triclinic C$_{12}$H$_{8}$N$_{6}$O$_{2}$S$_{2}$ [P$\bar{1}$] by r2SCAN+rVV10 -> calculated least direct gap 0.82 eV
orthorhombic CaNb$_{2}$O$_{4}$ (010)/hafnium oxide (011) (Pbca) heterostructure by r2SCAN+rVV10 with HSE06 band edges -> valence offset (film less substrate) 4.10 eV, conduction offset (film less substrate) 0.18 eV
half-Heusler BiPdSc [F$\bar{4}$3m] by r²SCAN -> electrons per atom (filled shells, Bi 6p) 3.8, band centre from the valence band top (filled shells, Bi 6p) -3.38 eV
trigonal Zr$_{3}$N$_{2}$ [P$\bar{3}$m1] by r²SCAN -> energy of formation -1.54 eV per atom
triclinic AgTeS [P1] by r2SCAN+rVV10 -> density 6.13 g/cm³
rhombohedral In$_{2}$Ti$_{2}$C [R$\bar{3}$m] by r²SCAN -> interband ε2 (3 eV) 19, interband ε2 (5 eV) 8.3
rhombohedral Mg$_{3}$Cd$_{4}$S$_{2}$Se$_{5}$ [R3m] by PET-OMat-S (machine-learned potential) (remark: without LO-TO splitting) -> top optical phonon 311 cm⁻¹
In2Ti2O7 [C2/m] by AFQMC on cohesion (with the RPA's size correction) -> cohesive energy by AFQMC 5.64 eV per atom, share of the cohesive energy that comes from correlation 42 %